rhombohedral Zr2Mo3Ir (R-3m); AM05; volume of the conventional unit cell (hexagonal axes, Z = 3) 311.7 Å³